Calculated properties

compound	symmetry	system	functional	remark	surface IP [eV]	measured
α-Mg₂V₂O₇(010) slab	-	-	r2SCAN meta-GGA	-	8.43	-
NbVO4	I41md	(110) surface, ending in 2 O over NbV, from the bulk band edges	r²SCAN+U	-	6.31	-
UMoO6	P21/c	(110) surface	r2SCAN meta-GGA	-	8.52	-
double perovskite Ca₂ScSbO₆(001) slab	-	top layer 2 O, then ScSb, from the bulk band edges	HSE06 hybrid DFT	-	7.27	-
monoclinic CaNb₂O₆(001) slab	C2/m, no. 12	top layer half a layer of Ca, then O, from the bulk band edges	HSE06 hybrid DFT	-	6.35	-
tetragonal TlS(100) slab	I4/mcm, no. 140	7.7 Å film	r²SCAN+rVV10	-	6.06	-
tetragonal CdSnWO₆(100) slab	P4₂nm, no. 102	7.3 Å film	GAM	-	7.26	-
NaNdS2	R-3m	(10-14) surface, ending in NaNdS2 over NaNdS2, from the bulk band edges	r2SCAN meta-GGA	4f levels left out	5.38	-
orthorhombic Na₂S₂O₆·2H₂O(011) slab	Pnma, no. 62	top layer O, then O and Na, from the bulk band edges	r2SCAN meta-GGA	-	7.65	-
rhombohedral Ge₆SiC(112̄0) slab	R3m, no. 160	3.8 Å film	HSE06 hybrid DFT	-	5.21	-
orthorhombic Ag₂Zr(SeO₃)₂F₂(131) slab	Cmce, no. 64	top layer F, then SeO₂, from the bulk band edges	r2SCAN meta-GGA	-	6.21	-
tetragonal SrTe₃O₈(211) slab	P4₂/m, no. 84	top layer half a layer of O, then Te (out of TeO), O (out of TeO), half a layer of O and SrO, from the bulk band edges	HSE06 hybrid DFT	-	6.53	-
tetragonal Ag₂AlAsSe₄(110) slab	I4̄, no. 82	top layer Se, then AgAs, from the bulk band edges	r²SCAN+rVV10	-	5.40	-
monoclinic CdZn₂Se₃	P2₁/m, no. 11	ultrathin sheet, 1 layer	DFT-LDA	-	6.18	-
stranskiite (CuZn₂(AsO₄)₂)	-	(011) surface plane, top layer Zn, then O, from the bulk band edges	r2SCAN meta-GGA	-	6.98	-
Y3Si5ON9	Pbcm	(010) surface, ending in SiO (out of SiON2) over 2 N, from the bulk band edges	HSE06 hybrid DFT	-	6.34	-
R-Nb₂O₅(001) slab	C2/m, no. 12	-	r²SCAN+rVV10	-	8.99	Nb2O5 (phase not stated): surface ionisation energy = 7.79 eV
rhombohedral HfSnPtSe₆	R3, no. 146	ultrathin sheet, 1 layer	HSE06+D3(BJ)	-	6.24	-
monoclinic PdSO₄(001) slab	C2/c, no. 15	top layer half a layer of Pd, then O, from the bulk band edges	r2SCAN meta-GGA	-	7.38	-
orthorhombic Ca₂HfO₄(100) slab	Pbam, no. 55	5.7 Å film	r²SCAN+SOC	-	5.23	-
monoclinic C₄H₁₆I₄N₂O₂Pb(001) slab	P2₁/c, no. 14	top layer I (out of HI), then H, H (out of HI) and H, from the bulk band edges	r²SCAN+rVV10	-	5.77	-
tetragonal AgCuCdSiS₄(103) slab	I4̄, no. 82	top layer Ag, then S, from the bulk band edges	HSE06 hybrid DFT	-	6.07	-
monoclinic Tl₂Hg₃S₄(001) slab	C2/c, no. 15	top layer Tl, then S, from the bulk band edges	r²SCAN+rVV10	-	5.25	-
triclinic MgMo₃S₄(010) slab	P1̄, no. 2	-	r²SCAN+rVV10	-	4.91	-